compound	space group	system	theory	remark	result
Hf3Pt2NiAl3	P-62m	(10-10) surface, 12.2 Å film	DFT (PBEsol)	doubtful	near-Fermi-level density of states (DOS, window half-width ≈ 0.2 eV) 0.557 states/eV per atom
Ni5Sn	Cmmm	-	r2SCAN meta-GGA	-	near-Fermi-level density of states (DOS, window half-width ≈ 0.2 eV) 0.965 states/eV per atom; spin polarization P close to the Fermi level -60.25 %; largest atomic spin magnetic moment 0.509 Bohr magnetons
CaFeMnGe2	I-4m2	-	DFT-LDA	-	near-Fermi-level density of states (DOS, window half-width ≈ 0.2 eV) 0.687 states/eV per atom; spin polarization P close to the Fermi level -35.61 %; largest atomic spin magnetic moment 1.970 Bohr magnetons
Zr$_{5}$Co	P4/mmm	+3% shear strain between [100] and [001]	r²SCAN+rVV10	-	near-Fermi-level density of states (DOS, window half-width ≈ 0.2 eV) 1.050 states/eV per atom; strain energy 2.814 meV per atom; σ$_{shear}$ 1.448 GPa
ZrTaFe$_{7}$	Cm	-	r2SCAN meta-GGA	-	near-Fermi-level density of states (DOS, window half-width ≈ 0.2 eV) 0.599 states/eV per atom; spin polarization P close to the Fermi level -20.91 %; largest atomic spin magnetic moment 2.458 Bohr magnetons
RuGeSi	P4/nmm	(100) surface, 10.2 Å film	rev-vdW-DF2	-	near-Fermi-level density of states (DOS, window half-width ≈ 0.2 eV) 0.373 states/eV per atom
Zr$_{2}$Nb$_{2}$CN	P3m1	-	r²SCAN+rVV10	-	near-Fermi-level density of states (DOS, window half-width ≈ 0.2 eV) 0.633 states/eV per atom
CaSc$_{2}$Au$_{3}$	P4/mmm	-	DFT (PBEsol)	-	near-Fermi-level density of states (DOS, window half-width ≈ 0.2 eV) 0.692 states/eV per atom; G$_{VRH}$ 31.87 GPa; isotropic Young's modulus in the Voigt–Reuss–Hill (VRH) scheme 85.45 GPa; elastic constant C$_{11}$ 114.7 GPa; elastic constant C$_{12}$ 76.62 GPa; elastic constant C$_{13}$ 70.99 GPa